According to r²SCAN shifted to the HSE06 gap, Rb2ScPu3O12 [C2] has a calculated E_onset − Eg of 0.05 eV, a threshold energy for direct absorption of 10 per micrometer of 2.48 eV, a coefficient of direct absorption for 589 nm light of 0.00 per μm and an ideal PCE at 0.5 μm absorber thickness (direct transitions only) of 14.5 %.